compound & space group & functional & absorption of a small sphere in water (400 to 700 nm) [μm²/μm³] & absorption of a small sphere in water (700 to 1350 nm) [μm²/μm³] \\
\hline
YSc$_{3}$Pd$_{8}$Sn$_{4}$ intermetallic & R$\bar{3}$m, rhombohedral & r²SCAN & 20 & 6.7 \\
Zr$_{2}$Pd$_{3}$Au$_{3}$ intermetallic & R32, rhombohedral & r²SCAN & 11 & 2.3 \\
lanthanum palladium tin boride (La$_{2}$Pd$_{6}$SnB) & R$\bar{3}$m, rhombohedral & r²SCAN & 19 & 7.1 \\
scandium zirconium nitride (ScZr$_{4}$N$_{5}$) & I4/m, tetragonal & r²SCAN & 61 & 1.0 \\
BaCu$_{4}$SbAs$_{2}$ & P4/mmm, tetragonal & r²SCAN & 21 & 10 \\
palladium platinum antimonide (Pd$_{6}$Pt$_{2}$Sb) & Immm, orthorhombic & r²SCAN & 16 & 3.8 \\
LaPdGa2Al & I-4m2 & r²SCAN & 17 & 6.8 \\
SrMg2Cd4 & I4/mmm & r²SCAN & 12 & 2.9 \\
Sr2Ag2Zn15 & R-3m & r²SCAN & 12 & 3.1 \\
Mg & R-3m & r²SCAN & 3.9 & 0.82 \\
ScNiPtZn intermetallic & F$\bar{4}$3m, cubic & r²SCAN & 23 & 6.1 \\
HfZr5In4 & P4/mmm & r²SCAN & 14 & 6.1 \\
MnCo5 & P-62m & r²SCAN & 13 & 4.1 \\
Mg2Pt4Zn3 & C2/m & r²SCAN & 22 & 5.2 \\
La$_{6}$PtZn$_{5}$ intermetallic & Cmmm, orthorhombic & r²SCAN & 21 & 5.4 \\
Sc2NiPt & Amm2 & r²SCAN & 17 & 5.5 \\
barium gallium antimonide (Ba$_{5}$Ga$_{5}$Sb) & P$\bar{6}$m2, hexagonal & r²SCAN & 15 & 3.9 \\
HoCuAl intermetallic & P$\bar{6}$2m, hexagonal & r²SCAN & 16 & 5.6 \\
tantalum vanadium platinum nitride (TaV$_{2}$PtN) & P4/mmm, tetragonal & r²SCAN & 12 & 4.2 \\
Ba2InBi4 & I4/mmm & r2SCAN+rVV10 & 24 & 3.5 \\
ZrCuAu2Zn2 & P-3m1 & r²SCAN & 19 & 5.2 \\
strontium magnesium titanium oxide (Sr$_{4}$MgTi$_{3}$O$_{12}$) & Im$\bar{3}$m, cubic & r²SCAN & 0.84 & 13 \\
VNi$_{2}$Pd intermetallic & I4/mmm, tetragonal & r²SCAN & 7.1 & 2.5 \\
AuHf$_{4}$N$_{2}$S & P$\bar{6}$m2, hexagonal & r²SCAN & 19 & 3.9 \\
titanium copper carbide (Ti$_{4}$CuC$_{3}$) & P6$_{3}$/mmc, hexagonal & r²SCAN & 14 & 5.4 \\
SrCuZn$_{6}$ intermetallic & P4/mmm, tetragonal & r²SCAN & 17 & 2.3 \\
Mg$_{2}$PdCu$_{2}$ intermetallic & R$\bar{3}$m, rhombohedral & r²SCAN & 31 & 2.5 \\
Zr3Ga3Al & C2/m & r²SCAN & 14 & 5.9 \\
Zr$_{8}$Cu$_{3}$Ag intermetallic & P4/mmm, tetragonal & r²SCAN & 13 & 4.5 \\
Sr3Pd4As4 & Immm & r²SCAN & 22 & 11 \\
aluminum rhodium oxide (AlRhO$_{2}$) & P6$_{3}$/mmc, hexagonal & r²SCAN & 31 & 1.5 \\
hafnium indium nitride (Hf$_{6}$In$_{2}$N) & Fm$\bar{3}$m, cubic & r²SCAN & 15 & 5.1 \\